Simulation summary

K2SrZnBi2 in Pmc21 by r²SCAN+rVV10 -> Sr 4d projected DOS at the Fermi level (states/eV per Sr atom) 0.001, Zn 3d projected DOS at the Fermi level (states/eV per Zn atom) 0.00, Bi 6s projected DOS at the Fermi level (states/eV per Bi atom) 0.00, Bi 6p projected DOS at the Fermi level (states/eV per Bi atom) 0.010
Au4InGaBi2 in P2/m by r2SCAN -> Bi 6p projected DOS at the Fermi level (states/eV per Bi atom) 0.67